{"compound": "schuetteite (Hg3O2(SO4))", "space_group": "P31", "method": "r2SCAN with spin–orbit coupling", "r2SCAN gap with SOC [eV]": 0.98}
{"compound": "Li2BaSbH", "space_group": "Cmcm", "method": "r2SCAN with spin–orbit coupling", "r2SCAN gap with SOC [eV]": 0.99}
{"compound": "SnSbF5", "space_group": "Cc", "method": "r2SCAN with spin–orbit coupling", "r2SCAN gap with SOC [eV]": 4.04}
{"compound": "CsAtCl2", "space_group": "R-3m", "method": "r2SCAN with spin–orbit coupling", "r2SCAN gap with SOC [eV]": 1.97}
{"compound": "Ag2InAsS4", "space_group": "P1", "method": "r2SCAN with spin–orbit coupling", "r2SCAN gap with SOC [eV]": 0.90}
{"compound": "MgHg2S3 (magnesium mercury sulfide)", "space_group": "Cmc21", "method": "r2SCAN with spin–orbit coupling", "r2SCAN gap with SOC [eV]": 1.15}
{"compound": "C11H8F7N2O3PS", "space_group": "Pc", "method": "r2SCAN with spin–orbit coupling", "r2SCAN gap with SOC [eV]": 2.91}
{"compound": "C9H11ClN4", "space_group": "P-1", "method": "r2SCAN with spin–orbit coupling", "r2SCAN gap with SOC [eV]": 3.14}
{"compound": "LiNbI6 (lithium niobium iodide)", "space_group": "C2/m", "method": "r2SCAN with spin–orbit coupling", "r2SCAN gap with SOC [eV]": 0.33}
{"compound": "BaAg2Br4 (barium silver bromide)", "space_group": "I-42d", "method": "r2SCAN with spin–orbit coupling", "r2SCAN gap with SOC [eV]": 2.65}
{"compound": "CHN5O3", "space_group": "Cc", "method": "r2SCAN with spin–orbit coupling", "r2SCAN gap with SOC [eV]": 3.42}
{"compound": "C16H12ClNOS", "space_group": "P-1", "method": "r2SCAN with spin–orbit coupling", "r2SCAN gap with SOC [eV]": 2.96}
{"compound": "Rb3BAs2", "space_group": "C2/c", "method": "r2SCAN with spin–orbit coupling", "r2SCAN gap with SOC [eV]": 1.84}
{"compound": "Hf2ON2", "space_group": "P1", "method": "r2SCAN with spin–orbit coupling", "r2SCAN gap with SOC [eV]": 2.28}
{"compound": "LaBiO3 (lanthanum bismuth oxide)", "space_group": "C2/c", "method": "r2SCAN with spin–orbit coupling", "r2SCAN gap with SOC [eV]": 3.44}
{"compound": "MgSb2F12", "space_group": "P-1", "method": "r2SCAN with spin–orbit coupling", "r2SCAN gap with SOC [eV]": 5.58}